First-principles data

Ba3Ag2Sn2 [C2/m, #12] by DFT (r2SCAN) → principal component of the electric field gradient at the silver site 14.9 ×10²¹ V/m², Ag quadrupolar asymmetry parameter η_Q 0.54, principal component of the electric field gradient at the tin site 13.5 ×10²¹ V/m², Sn quadrupolar asymmetry parameter η_Q 0.34
C15H14N2O4 [C2/c, #15] by r2SCAN+rVV10 → principal component of the electric field gradient at the nitrogen site -10.1 ×10²¹ V/m², N quadrupolar asymmetry parameter η_Q 0.40, N quadrupolar coupling constant C_Q (absolute value) 5.00 MHz, highest NQR transition frequency for N 4.25 MHz
Fe2VSe4 [Cm, #8] by DFT (r2SCAN) → principal component of the electric field gradient at the vanadium site -1.75 ×10²¹ V/m², V quadrupolar asymmetry parameter η_Q 0.49, V quadrupolar coupling constant C_Q (absolute value) 2.20 MHz, highest NQR transition frequency for V 0.461 MHz
YbTc2O8 [P-3m1, #164] by r2SCAN+rVV10 → principal component of the electric field gradient at the technetium site 5.43 ×10²¹ V/m², Tc quadrupolar asymmetry parameter η_Q 0.00, Tc quadrupolar coupling constant C_Q (absolute value) 16.9 MHz, highest NQR transition frequency for Tc 2.82 MHz
La2AuGa12 [P4/nbm, #125] by DFT (r2SCAN) → principal component of the electric field gradient at the lanthanum site -0.67 ×10²¹ V/m², La quadrupolar coupling constant C_Q (absolute value) 3.36 MHz, highest NQR transition frequency for La 0.716 MHz
Hf2NiPdCu2Ga2 [P-4m2, #115] by DFT (r2SCAN) → principal component of the electric field gradient at the gallium site 1.27 ×10²¹ V/m², Ga quadrupolar asymmetry parameter η_Q 0.28, Ga quadrupolar coupling constant C_Q (absolute value) 5.25 MHz, highest NQR transition frequency for Ga 2.66 MHz
Co2NiRh [I4/mmm, #139] by DFT (r2SCAN) → principal component of the electric field gradient at the cobalt site 0.92 ×10²¹ V/m², Co quadrupolar asymmetry parameter η_Q 0.00, Co quadrupolar coupling constant C_Q (absolute value) 9.35 MHz, highest NQR transition frequency for Co 2.00 MHz, principal component of the electric field gradient at the nickel site 1.71 ×10²¹ V/m², Ni quadrupolar asymmetry parameter η_Q 0.00
Pr2Ta2O7Cl2 [C2/m, #12] by DFT (r2SCAN) → principal component of the electric field gradient at the tantalum site 16.5 ×10²¹ V/m², Ta quadrupolar asymmetry parameter η_Q 0.23, Ta quadrupolar coupling constant C_Q (absolute value) 1264 MHz, highest NQR transition frequency for Ta 269 MHz, principal component of the electric field gradient at the chlorine site 3.31 ×10²¹ V/m², Cl quadrupolar asymmetry parameter η_Q 0.77
α-NbO(PO4) by DFT (r2SCAN) → principal component of the electric field gradient at the niobium site 0.87 ×10²¹ V/m², Nb quadrupolar asymmetry parameter η_Q 0.00, Nb quadrupolar coupling constant C_Q (absolute value) 6.72 MHz, highest NQR transition frequency for Nb 1.12 MHz, principal component of the electric field gradient at the phosphorus site 1.28 ×10²¹ V/m², P quadrupolar asymmetry parameter η_Q 0.00
ErCu(TeO3)2Br [P21/c, #14] by r2SCAN+U → principal component of the electric field gradient at the copper site -12.5 ×10²¹ V/m², Cu quadrupolar asymmetry parameter η_Q 0.03, Cu quadrupolar coupling constant C_Q (absolute value) 66.4 MHz, highest NQR transition frequency for Cu 33.2 MHz, principal component of the electric field gradient at the bromine site 5.18 ×10²¹ V/m², Br quadrupolar asymmetry parameter η_Q 0.69
BaIn3 [Cmcm] by DFT (r2SCAN) → principal component of the electric field gradient at the barium site -2.35 ×10²¹ V/m², Ba quadrupolar asymmetry parameter η_Q 0.40, Ba quadrupolar coupling constant C_Q (absolute value) 13.4 MHz, highest NQR transition frequency for Ba 6.88 MHz
YRhIr2B2 [Cmmm, #65] by DFT (r2SCAN) → principal component of the electric field gradient at the yttrium site 8.12 ×10²¹ V/m², Y quadrupolar asymmetry parameter η_Q 0.20, principal component of the electric field gradient at the rhodium site 4.90 ×10²¹ V/m², B quadrupolar asymmetry parameter η_Q 0.45
K2AgSbBr6 [P21/c, #14] by r2SCAN+rVV10 → principal component of the electric field gradient at the potassium site -0.60 ×10²¹ V/m², K quadrupolar asymmetry parameter η_Q 0.22, K quadrupolar coupling constant C_Q (absolute value) 0.879 MHz, highest NQR transition frequency for K 0.443 MHz, principal component of the electric field gradient at the silver site 1.41 ×10²¹ V/m², Ag quadrupolar asymmetry parameter η_Q 0.71
Pd2Ag6Au [P42/mnm, #136] by DFT (r2SCAN) → principal component of the electric field gradient at the palladium site 1.17 ×10²¹ V/m², Pd quadrupolar coupling constant C_Q (absolute value) 18.6 MHz, highest NQR transition frequency for Pd 5.57 MHz
Y3Mg3IrCuAu [P-6, #174] by DFT (r2SCAN) → principal component of the electric field gradient at the yttrium site 4.76 ×10²¹ V/m², Y quadrupolar asymmetry parameter η_Q 0.55, principal component of the electric field gradient at the magnesium site -0.51 ×10²¹ V/m², Mg quadrupolar asymmetry parameter η_Q 0.10, Mg quadrupolar coupling constant C_Q (absolute value) 2.46 MHz, highest NQR transition frequency for Mg 0.736 MHz
MnPd4Al3 [R-3m, #166] by DFT (r2SCAN) → principal component of the electric field gradient at the manganese site 0.28 ×10²¹ V/m², Mn quadrupolar asymmetry parameter η_Q 0.00, Mn quadrupolar coupling constant C_Q (absolute value) 2.20 MHz, highest NQR transition frequency for Mn 0.661 MHz
YRhGaAl4 [P4/mmm, #123] by DFT (r2SCAN) → principal component of the electric field gradient at the yttrium site -0.75 ×10²¹ V/m², Y quadrupolar asymmetry parameter η_Q 0.00, principal component of the electric field gradient at the gallium site 4.50 ×10²¹ V/m², Ga quadrupolar asymmetry parameter η_Q 0.00, Ga quadrupolar coupling constant C_Q (absolute value) 18.6 MHz, highest NQR transition frequency for Ga 9.31 MHz
NaSF5 [Pnma] by DFT (r2SCAN) → principal component of the electric field gradient at the sodium site 0.63 ×10²¹ V/m², Na quadrupolar asymmetry parameter η_Q 0.83, Na quadrupolar coupling constant C_Q (absolute value) 1.60 MHz, highest NQR transition frequency for Na 0.886 MHz, principal component of the electric field gradient at the sulfur site -14.2 ×10²¹ V/m², S quadrupolar asymmetry parameter η_Q 0.02
LaIn2SnTe4 [P2/m, #10] by r2SCAN+rVV10 → principal component of the electric field gradient at the lanthanum site 1.16 ×10²¹ V/m², La quadrupolar asymmetry parameter η_Q 0.79, La quadrupolar coupling constant C_Q (absolute value) 5.79 MHz, highest NQR transition frequency for La 1.16 MHz, principal component of the electric field gradient at the tin site 3.53 ×10²¹ V/m², Sn quadrupolar asymmetry parameter η_Q 0.47
BaYCoMnO5 [P4mm, #99] by r2SCAN+U → principal component of the electric field gradient at the cobalt site 7.64 ×10²¹ V/m², Co quadrupolar asymmetry parameter η_Q 0.84, Co quadrupolar coupling constant C_Q (absolute value) 77.6 MHz, highest NQR transition frequency for Co 15.4 MHz, principal component of the electric field gradient at the manganese site -1.70 ×10²¹ V/m², Mn quadrupolar asymmetry parameter η_Q 0.01
Ni6CuAl5 [Immm, #71] by DFT (r2SCAN) → principal component of the electric field gradient at the copper site 0.29 ×10²¹ V/m², Cu quadrupolar asymmetry parameter η_Q 0.89, Cu quadrupolar coupling constant C_Q (absolute value) 1.53 MHz, highest NQR transition frequency for Cu 0.859 MHz
Rb4RhSbBr12 [P4/mmm, #123] by r2SCAN+rVV10 → principal component of the electric field gradient at the rubidium site -1.12 ×10²¹ V/m², Rb quadrupolar asymmetry parameter η_Q 0.44, Rb quadrupolar coupling constant C_Q (absolute value) 3.61 MHz, highest NQR transition frequency for Rb 1.86 MHz, principal component of the electric field gradient at the antimony site 0.06 ×10²¹ V/m², Sb quadrupolar asymmetry parameter η_Q 0.00
KBSe4 [C2/c, #15] by r2SCAN+rVV10 → principal component of the electric field gradient at the potassium site 0.88 ×10²¹ V/m², K quadrupolar asymmetry parameter η_Q 0.28, K quadrupolar coupling constant C_Q (absolute value) 1.28 MHz, highest NQR transition frequency for K 0.647 MHz, principal component of the electric field gradient at the boron site 0.29 ×10²¹ V/m², B quadrupolar asymmetry parameter η_Q 0.23
SrPt2SnSb [P21/m] by DFT (r2SCAN) → principal component of the electric field gradient at the strontium site 2.31 ×10²¹ V/m², Sr quadrupolar asymmetry parameter η_Q 0.75, Sr quadrupolar coupling constant C_Q (absolute value) 17.0 MHz, highest NQR transition frequency for Sr 2.71 MHz, principal component of the electric field gradient at the tin site -10.6 ×10²¹ V/m², Sn quadrupolar asymmetry parameter η_Q 0.19